First-principles data

When Mn5Ge (Cmmm) is calculated with r2SCAN meta-GGA, the unit-cell volume (Z = 2) is 167.2 Å³. When trigonal Cs3CdGe2Br9 (P-3m1) is calculated with r2SCAN+rVV10, the conventional cell volume is 499.5 Å³ and the number of formula units Z is 1. When tetragonal NaO (P42/mnm) is calculated with WC, the unit cell volume is 123.7 Å³, the number of atoms in the cell is 8 and the volume per atom is 15.46 Å³. We ran vdW-DF-cx on CoSb3 skutterudite and found that its volume of the conventional unit cell (32 atoms) is 733.1 Å³.